First-principles data

Within optB88-vdW, LaLuAg2O2 [Imma] is found to have a unit cell volume (Z = 4) of 464.5 Å³. bcc Pd was studied in PET-MAD-S 1.6 (machine-learned potential), where its unit cell volume (2 atoms) equals 30.10 Å³ and its volume per atom equals 15.05 Å³. Within OFR2, anti-La2O3-type Mg3Sb2 is found to have a unit cell volume of 127.4 Å³ and a number of formula units Z of 1. Sr2La4Ni3O11 [Immm] was studied in r2SCAN+U, where its unit cell volume equals 548.4 Å³ and its number of formula units Z equals 2. Within GGA-PBEsol, SnGe4Si7 [P3m1] is found to have a unit cell volume (Z = 1) of 264.0 Å³ and a volume per atom of 22.00 Å³. Within PET-OMAD-S (machine-learned potential), KYAg10 [P6/mmm] is found to have a unit cell volume (12 atoms) of 242.4 Å³. Within GGA-PBEsol, Sc2In2AlN5 [C2/m] is found to have a unit cell volume of 223.6 Å³ and a number of formula units Z of 2. ZnSe was studied in rev-vdW-DF2, where its unit cell volume equals 188.1 Å³ and its number of formula units Z equals 4. Ta3GeO8 [I-42m] was studied in GGA-PBEsol, where its unit cell volume equals 263.2 Å³ and its number of atoms in the cell equals 24. Al3In5P2Sb6 [Pm] was studied in r²SCAN, where its unit cell volume (16 atoms) equals 488.0 Å³. Within r2SCAN+rVV10, InSn2Bi [I4/mmm] is found to have a unit cell volume of 234.4 Å³ and a number of formula units Z of 2. CaCuO2 [P4/mmm] was studied in r²SCAN, where its unit cell volume equals 46.56 Å³ and its number of formula units Z equals 1. MgSnZn2O4 [P-42m] was studied in GGA-PBE, where its unit cell volume equals 111.7 Å³ and its number of atoms in the cell equals 8. Within r2SCAN+U, Ba2NiPtO6 [Pmn21] is found to have a unit cell volume of 288.4 Å³ and a number of formula units Z of 2. Within r2SCAN+rVV10, Bi2TeSe6 [C2/m] is found to have a unit cell volume (Z = 2) of 554.0 Å³. Within CHGNet 0.3.0 (machine-learned potential), low quartz (SiO2) is found to have a unit cell volume (Z = 3) of 124.4 Å³.